With HSE06, we obtain for triclinic RaCoP2O7 [No. 2] a calculated Eg of 5.0 eV. With r²SCAN, we obtain for orthorhombic Ba2RuO3 [No. 71] a cell volume per atom of 18 Å³/atom. With LDA, we obtain for orthorhombic ordered Mg0.5Zn1.5YSi2 [No. 69] an E_form of -0.4 eV per atom. Calculations on tetragonal PbLaPaO2 [No. 107] with r²SCAN yield an unscreened Drude ħω_p of 2.97 eV, a minimum principal-axis bare plasma energy ħω_p,min of 1.17 eV, an energy of the lowest-lying plasmon of 14.52 eV, an opaque-surface solar absorptance α_sol of 57 %, a daylight transmittance of a 10 nm film of 36 % and a width of the hyperbolic region of 0.15 eV.